{"formula": "HgZn3Te4", "sg": "Pmn21", "case": "Al on Zn's site, site 2a at 0 0.83 0.5", "xc": "hybrid DFT (HSE06)", "(+/0) thermodynamic transition level above the valence band edge [eV]": 1.63, "donor ionization energy (+/0) [eV]": 0.01, "acceptor ionization energy (0/−) [eV]": 1.63, "(0/−) thermodynamic transition level below the conduction band edge [eV]": 0.01}
{"formula": "Ga2Al3P5", "sg": "Cm", "case": "-0.75% uniaxial strain along [100]", "xc": "DFT-PBEsol", "lowest photon energy hν with α ≥ 10 μm⁻¹ [eV]": 2.983, "optical reflectivity at a wavelength of 589 nm [%]": 31.41, "real part of the complex refractive index at 589 nm": 3.550, "k (589 nm)": 0.006, "real part of the complex refractive index at 193 nm": 1.213, "k (193 nm)": 2.787}
{"formula": "YAg7Ga5", "sg": "Imm2", "xc": "DFT (r2SCAN)", "Bader partial charge averaged over Y sites [e]": 1.71, "Bader partial charge averaged over Ag sites [e]": -0.28, "Bader partial charge averaged over Ga sites [e]": 0.05}
{"formula": "Li2CoSn3O8", "sg": "R-3m", "xc": "r2SCAN+U", "energy above the hull (EAH) [meV/atom]": 13, "volumetric mass density [g cm⁻³]": 5.51, "ΔHf (incl. SOC) [eV/atom]": -1.917}
{"formula": "YCoH6", "sg": "R-3m", "xc": "DFT-PBEsol", "electron band mass [m_0]": 0.69}
{"formula": "Sn5SSe8Te", "sg": "P3m1", "case": "at the lattice parameters of Pt5SSe8Te", "xc": "rev-vdW-DF2", "computed Eg [eV]": 0.0}
{"formula": "In3AsS3", "sg": "Cm", "case": "temperature: 600 K", "xc": "r2SCAN+rVV10", "a-axis lattice thermal conductivity of a single 100 nm grain [W/m-K]": 0.77, "lattice contribution to the thermal conductivity along b within one grain of size 100 nm [W/m-K]": 1.2, "lattice thermal conductivity along the c axis within a single 100 nm grain [W/m-K]": 0.58}
{"formula": "Sr5P8", "sg": "C2/m", "xc": "r2SCAN+rVV10 and r2SCAN", "Frohlich coupling strength for holes": 1.41, "h⁺ polaron binding energy [meV]": 35, "polaron mass for holes [m_0]": 0.91, "effective LO phonon energy ħω_LO [meV]": 24}
{"formula": "LiTiTe2", "sg": "P-3m1", "xc": "DFT (r2SCAN)", "saturation magnetic polarisation Js [T]": 0.12, "spin polarization at EF [%]": 100}
{"formula": "Sr3Pd2Au3", "sg": "Cmcm", "xc": "DFT (r2SCAN)", "plasma energy ħω_p [eV]": 2.99, "Fermi velocity vF (rms) [×10⁵ m/s]": 5.26, "product of electrical resistivity ρ and carrier mean free path λ [×10⁻¹⁶ Ω m²]": 31.6, "ħω_p,min [eV]": 2.65, "max. plasma freq. [eV]": 3.39, "resistivity × MFP along the best axis [×10⁻¹⁶ Ω m²]": 28.6}
{"formula": "TlCr3S5", "sg": "C2/m", "xc": "DFT (r2SCAN)", "energy above the hull (EAH) [meV/atom]": 0.0, "atomisation energy per atom [eV/atom]": 4.02, "volumetric mass density [g cm⁻³]": 5.00, "ΔHf (incl. SOC) [eV/atom]": -0.970}
{"formula": "CaYSeS", "sg": "P4mm", "case": "(2+2) SL", "xc": "MACE-MPA-0 (machine-learned potential)", "G_VRH [GPa]": 42.87, "E_VRH [GPa]": 106.1, "Poisson's ratio νH in the Hill approximation": 0.238, "polycrystalline longitudinal sound velocity [km/s]": 5.419, "vt (polycrystal) [km/s]": 3.179, "Debye temperature ΘD from the average sound velocity [K]": 366.4}
{"formula": "CuFe5O8", "sg": "F-43m", "case": "temperature: 600 K", "xc": "r2SCAN+U", "phonon frequency below which 50% of the heat is carried [cm^-1]": 55, "phonon frequency below which 90% of the heat is carried [cm^-1]": 205}
{"formula": "CaPb4S5", "sg": "Immm", "xc": "r2SCAN+rVV10", "electron band mass [m_0]": 0.31}
{"formula": "NiAuBi", "sg": "F-43m", "xc": "DFT (r2SCAN)", "CIELAB lightness L*": 84, "CIELAB a*": -4, "colour coordinate b*": 7, "CIELAB chroma": 8}
{"formula": "Ba2BiO4", "sg": "I4/mmm", "case": "temperature: 300", "xc": "self-consistent phonons (a learned potential corrected by r2SCAN, on DFT's structure as the potential relaxed it when warm)", "minimum static SCPH frequency in the supercell at 300 K with a machine-learned potential corrected to r2SCAN [cm^-1]": -83, "lowest cell-doubling ω_static (SCPH, 300 K, r2SCAN-corrected MLP) [cm^-1]": -83, "static ω(Γ) of the lowest optical branch at T = 300 K (SCPH, ML potential corrected to r2SCAN) [cm^-1]": 66, "σ^A (300 K, SCPH, r²SCAN-corrected MLIP, incl. zero-point motion)": 0.41, "mean atomic volume at 300 K by SCPH with an r²SCAN-corrected machine-learned force field [Å³ per atom]": 18.62, "anharmonicity measure σ^A at 300 K without zero-point motion (SCPH, r2SCAN-corrected potential)": 0.40}